Simulation summary

tetragonal Ag₃Al₄AuCa₂ in P4̄m2 was studied in r2SCAN, where its average QTAIM atomic volume of Ca equals 14.8 Å3, its average QTAIM atomic volume of Ag equals 30.6 Å3, its average QTAIM atomic volume of Au equals 31.5 Å3 and its average QTAIM atomic volume of Al equals 13.3 Å3.

Within r²SCAN+rVV10, BaZnOTe in Cmcm is found to have an average QTAIM atomic volume of Ba of 25.5 Å3, an average QTAIM atomic volume of Zn of 12.8 Å3, an average QTAIM atomic volume of O of 15.3 Å3 and an average QTAIM atomic volume of Te of 38.9 Å3.

orthorhombic N₅Sc₄Ta in Immm was studied in r2SCAN, where its average QTAIM atomic volume of Sc equals 8.6 Å3, its average QTAIM atomic volume of Ta equals 11.2 Å3 and its average QTAIM atomic volume of N equals 13.0 Å3.

Within r²SCAN+rVV10, monoclinic I₅In₂Tl₃ in C2/m is found to have an average QTAIM atomic volume of Tl of 33.7 Å3, an average QTAIM atomic volume of In of 32.3 Å3 and an average QTAIM atomic volume of I of 50.0 Å3.

Within r2SCAN, tetragonal Au₂NbPd₉ in P4/mmm is found to have an average QTAIM atomic volume of Nb of 12.4 Å3, an average QTAIM atomic volume of Pd of 15.4 Å3 and an average QTAIM atomic volume of Au of 17.5 Å3.

Tl8SI3Cl3 in R-3m was studied in r²SCAN+rVV10, where its average QTAIM atomic volume of Tl equals 34.2 Å3, its average QTAIM atomic volume of S equals 31.3 Å3, its average QTAIM atomic volume of I equals 49.0 Å3 and its average QTAIM atomic volume of Cl equals 32.2 Å3.

Within r²SCAN+U, bixbyite-type Cr₂O₃ is found to have an average QTAIM atomic volume of Cr of 8.0 Å3 and an average QTAIM atomic volume of O of 11.4 Å3.

triclinic Ag₂Cl₈PuSr in P1̄ was studied in r²SCAN+U, where its average QTAIM atomic volume of Ag equals 20.7 Å3, its average QTAIM atomic volume of Sr equals 19.3 Å3, its average QTAIM atomic volume of Pu equals 18.4 Å3 and its average QTAIM atomic volume of Cl equals 32.4 Å3.

Within r2SCAN, rhombohedral La₂RuZn₁₆ in R3m is found to have an average QTAIM atomic volume of La of 22.3 Å3, an average QTAIM atomic volume of Ru of 18.6 Å3 and an average QTAIM atomic volume of Zn of 15.3 Å3.

Within r2SCAN, orthorhombic GaHf₅Ru₆ in Immm is found to have an average QTAIM atomic volume of Hf of 12.5 Å3, an average QTAIM atomic volume of Ru of 19.9 Å3 and an average QTAIM atomic volume of Ga of 13.6 Å3.

Sc8As3Te4Se in R-3m was studied in r2SCAN, where its average QTAIM atomic volume of Sc equals 11.9 Å3, its average QTAIM atomic volume of As equals 31.2 Å3, its average QTAIM atomic volume of Te equals 37.1 Å3 and its average QTAIM atomic volume of Se equals 30.2 Å3.

Within r2SCAN, monoclinic C₂N₃Ti₈ in C2/m is found to have an average QTAIM atomic volume of Ti of 11.5 Å3, an average QTAIM atomic volume of C of 13.6 Å3 and an average QTAIM atomic volume of N of 11.6 Å3.

SrY2Zn3 in P4/mmm was studied in r2SCAN, where its average QTAIM atomic volume of Sr equals 21.3 Å3, its average QTAIM atomic volume of Y equals 17.9 Å3 and its average QTAIM atomic volume of Zn equals 30.1 Å3.

Within r2SCAN, LaSc2S4 in Cmcm is found to have an average QTAIM atomic volume of La of 20.6 Å3, an average QTAIM atomic volume of Sc of 10.5 Å3 and an average QTAIM atomic volume of S of 26.8 Å3.

trigonal GaMn₂O₉Sr₃ in P3̄m1 was studied in r²SCAN+U, where its average QTAIM atomic volume of Sr equals 14.9 Å3, its average QTAIM atomic volume of Mn equals 6.5 Å3, its average QTAIM atomic volume of Ga equals 6.5 Å3 and its average QTAIM atomic volume of O equals 11.7 Å3.

Within r2SCAN, orthorhombic Al₃Pd₂Sr₃ in Pnma is found to have an average QTAIM atomic volume of Sr of 21.0 Å3, an average QTAIM atomic volume of Pd of 35.2 Å3 and an average QTAIM atomic volume of Al of 23.9 Å3.